First-principles data

Zr4Al2C5 (space group P-3m1) | DFT (r2SCAN) | ω_log (r2SCAN) 28.8 meV | London magnetic penetration depth of the defect-free crystal from r2SCAN 80 nm | ξ_0 (clean limit, r2SCAN) 15 nm | Fermi-surface variation of the superconducting energy gap Δ calculated with r2SCAN 24 % | twice the first moment of the Eliashberg function α²F(ω) in r2SCAN 1611 meV²